Computed values

monoclinic V6KO11 (P21, no. 4)
functional: r2SCAN+U
elastic constant (C44): 94.8 GPa
elastic constant (C55): 31.3 GPa
elastic constant (C66): 84.6 GPa
elastic constant (C15): -6.4 GPa
elastic constant (C25): -2.7 GPa
elastic constant (C35): 7.6 GPa

orthorhombic AlZn2SrGe (Fmm2, no. 42)
functional: HSEsol
density of states within about 0.4 eV of the Fermi level: 0.190 states/eV per atom